DFT results

Within HSE06, Mn substituting for Pd in B2 PdAl (space group Pm-3m) (1 in 16) (remark: doubtful) is found to have a substitution energy of 3.27 eV.

A S substitutional on As in B4P2AsSb (space group Cm) (1 in 4) was studied in PBEsol, where its substitution energy equals 1.00 eV.

Within mBEEF, a Cd substitutional on Ag (12-fold site) in Ag3Cu4 (space group I4/mmm) (1 in 15) (remark: doubtful: it includes the strain energy of another functional's geometry) is found to have a substitution energy of -0.22 eV.

O substituting for N in W2NCl8 (space group P-1) (1 in 4) was studied in r2SCAN+rVV10, where its substitution energy equals -1.97 eV.

A Sn substitutional on Ta in TaNb2Ge6 (space group C222) (1 in 4) was studied in optPBE-vdW (remark: doubtful: it includes the strain energy of another functional's geometry), where its substitution energy equals 3.51 eV.

B substituting for P (4-fold site) in Sr2MnPt7P3 (space group F222) (1 in 6) was studied in r2SCAN, where its substitution energy equals 2.27 eV.

Within vdW-DF-C09, Au substituting for Pt in CrPtPd6 (space group P4/mmm) (1 in 4) (remark: doubtful: it includes the strain energy of another functional's geometry) is found to have a substitution energy of -0.03 eV.

Within r2SCAN, an Al substitutional on Co in CoV (space group Pm-3m) (1 in 16) is found to have a substitution energy of 0.16 eV.

Sc substituting for Ir in Ba2IrO4 (space group I4/mmm) (1 in 5) was studied in MS-B86bl (remark: doubtful: it includes the strain energy of another functional's geometry), where its substitution energy equals -8.69 eV.

Within r2SCAN, a Ga substitutional on Sn (next to 8 In and 4 Sn) in In4Sn5 (space group I4/mmm) (1 in 15) (remark: doubtful) is found to have a substitution energy of 0.10 eV.

Within r2SCAN+rVV10, an I substitutional on Te (5-fold site) in Ba2SnTe3 (space group P-1) (1 in 18) (remark: doubtful: it includes the strain energy of another functional's geometry) is found to have a substitution energy of 0.11 eV.

Within PET-OMat-S (machine-learned potential), Na substituting for Zr in Hf2ZrIrAu2Al3 (space group Amm2) (1 in 4) is found to have a substitution energy of 2.03 eV.

In substituting for Sn (next to 3 S and 3 Se) in Hf2Sn2S5Se3 (space group P3m1) (1 in 6) was studied in r2SCAN+D3(BJ), where its substitution energy equals 0.36 eV.

Within TM, In substituting for Sn in MgAg2Sn (space group P4/mmm) (1 in 8) (remark: doubtful: it includes the strain energy of another functional's geometry) is found to have a substitution energy of 0.13 eV.

Within PBEsol, an As substitutional on Ge in Sc4Ru7Ge6 (space group Im-3m) (1 in 12) is found to have a substitution energy of -0.53 eV.

A Sb substitutional on Zr (6-fold site) in Zr3AlC2 MAX phase (1 in 18) was studied in LDA (remark: doubtful: it includes the strain energy of another functional's geometry), where its substitution energy equals 7.16 eV.

Within PBEsol+D3(BJ), an Au substitutional on Cu in Ca4Cu (space group Pm-3m) (1 in 8) (remark: doubtful: it includes the strain energy of another functional's geometry) is found to have a substitution energy of -1.52 eV.

Within LDA, Se substituting for Ge in GeS2 (space group P42/nmc) (1 in 8) (remark: doubtful: it includes the strain energy of another functional's geometry) is found to have a substitution energy of 2.17 eV.

Within r2SCAN, a Mo substitutional on Cr in Sc2CrH6 (space group Fm-3m) (1 in 4) is found to have a substitution energy of 0.26 eV.

Within HSE06, an I substitutional on Cl (next to 2 Cd and 2 Sr) in SrPbCdO2Cl2 (space group Cm) (1 in 8) is found to have a substitution energy of 1.07 eV.

Ca substituting for K in CsKIn2Pb2 (space group P4mm) (1 in 4) was studied in PBEsol (remark: doubtful), where its substitution energy equals -0.35 eV.

Within PBEsol, a Fe substitutional on Ni in V2NiSi2 (space group C2/m) (1 in 6) is found to have a substitution energy of 0.57 eV.

A Sn substitutional on Al in LaNiAl (space group P2_1/c) (1 in 8) was studied in MS-B86bl (remark: doubtful: it includes the strain energy of another functional's geometry), where its substitution energy equals -0.50 eV.

Within MACE-MPA-0 (machine-learned potential), an O substitutional on C (5-fold site) in Ti2Al2Hf2C5 (space group R-3m) (1 in 15) is found to have a substitution energy of -4.80 eV.